Computed values

## VInF3 (No. 221), -3% biaxial strain in the (111) plane, other dimensions held
PBE0 results
total magnetic moment per atom: 0.0 Bohr magnetons per atom